crystal & space group & theory & result \\
\hline
orthorhombic N$_{2}$TaV & Pmm2 & r²SCAN & unit cell volume (Z = 1) 38.87 Å³ \\
rhombohedral Mg$_{2}$O$_{5}$V$_{3}$ & R3m & r2SCAN+U & volume of the conventional unit cell (hexagonal axes, 60 atoms) 588.0 Å³; volume per atom 9.800 Å³ \\
monoclinic HfO$_{5}$Pd$_{2}$ & P2/m & r²SCAN & cell volume V (16 atoms) 188.5 Å³ \\
orthorhombic C$_{2}$NiY & Amm2 & LAK & cell volume 99.95 Å³; number of atoms in the cell 8 \\
cubic Ca$_{3}$Mg & Pm-3m & r2SCAN+rVV10 & cell volume V (4 atoms) 145.6 Å³ \\
rutile-type zirconia & P4$_{2}$/mnm & r²SCAN & unit cell volume (Z = 2) 77.31 Å³ \\
B2 nickel monoaluminide & - & HSE & unit cell volume (Z = 1) 23.56 Å³ \\
LaS2 & Immm & GGA-PBEsol & unit cell volume (Z = 4) 305.4 Å³ \\
hexagonal Co$_{12}$Cu$_{3}$Pd & P-6m2 & EAM (force field) & unit-cell volume 184.0 Å³; number of formula units Z 1; volume per atom 11.50 Å³ \\
Li2MgCoF6 & R3 & HSE & cell volume (hexagonal axes, 30 atoms) 308.0 Å³ \\
tetragonal GeS2 & I-42d & GAM & cell volume V 304.1 Å³; number of formula units Z 4; volume per atom 25.34 Å³ \\
cubic InI (indium(I) iodide) & Fm-3m & r2SCAN+rVV10 & unit-cell volume 325.8 Å³; number of atoms in the cell 8; volume per atom 40.72 Å³ \\